Calculated properties

Crystal	Space group	Method	Result
W6C5	C2/m	r2SCAN	cell volume (Z = 2) 241.5 Å³
hcp Y	P63/mmc	MEAM (force field)	conventional cell volume 66.35 Å³; number of atoms in the cell 2
Th3Pd2Al7	R-3m	r2SCAN	unit-cell volume (hexagonal axes, Z = 3) 713.9 Å³; volume per atom 19.83 Å³
Rb2LiUSe4	P2/m	r2SCAN+rVV10	unit-cell volume 233.6 Å³; number of atoms in the cell 8